With r2SCAN+rVV10, we obtain for BiMoO4 (I-4m2) a volume of the unit cell of 184.0 Å³ and a number of formula units Z of 2.

Calculations on Ru3Si (Fm-3m, no. 225) with r2SCAN (remark: doubtful) yield a volume of the unit cell of 216.6 Å³ and a number of formula units Z of 4.

With r2SCAN+rVV10, we obtain for ZnAlAsSe (R3m) a unit cell volume (hexagonal axes, 12 atoms) of 270.6 Å³.

Calculations on In2AsN (P21) with r2SCAN+rVV10 yield a cell volume V of 1726 Å³ and a number of formula units Z of 20.

With SevenNet-0 (machine-learned potential), we obtain for TiGe3O8 (Pmmm, no. 47) a unit cell volume of 120.2 Å³ and a number of formula units Z of 1.

Calculations on ferberite (FeWO4) (P2/c) with PBE+U yield a unit cell volume (12 atoms) of 140.0 Å³.

With MACE-MPA-0+D3(BJ) (machine-learned potential), we obtain for Cs3SbBr6 (Fm-3m, no. 225) a volume of the conventional unit cell of 1853 Å³ and a number of atoms in the cell of 40.

Calculations on Al2In5Hf4 (P2/m, no. 10) with r2SCAN yield a cell volume (11 atoms) of 227.9 Å³.

Calculations on ZnCaBr2 (R-3m, no. 166) with WC yield a unit cell volume (hexagonal axes) of 433.6 Å³ and a number of formula units Z of 3.

With PBE, we obtain for MgAl2Se4 (Fd-3m) a volume of the unit cell (56 atoms) of 1276 Å³ and a volume per atom of 22.79 Å³.

With CHGNet 0.3.0 (machine-learned potential), we obtain for Al2FeLa3O9 (P4/mmm, no. 123) a cell volume V (Z = 1) of 172.1 Å³.

Calculations on W2Sb3 (C2/m, no. 12) with SOGGA yield a volume of the unit cell of 411.8 Å³ and a number of formula units Z of 4.

With PET-OMat-S (machine-learned potential), we obtain for SbAs3Ag4Se8 (R-3m, no. 166) a unit cell volume (hexagonal axes) of 1077 Å³ and a number of formula units Z of 3.

Calculations on barium metagermanate (BaGeO3) (P212121, no. 19) with r2SCAN+rVV10 yield a unit cell volume of 334.8 Å³ and a number of atoms in the cell of 20.

Calculations on LuF3 (P-3c1) with PBEsol yield a unit cell volume of 261.7 Å³ and a number of atoms in the cell of 24.

With PET-MAD-S 1.6 (machine-learned potential), we obtain for SnSiC2 (P3m1, no. 156) a unit cell volume of 158.0 Å³ and a number of formula units Z of 3.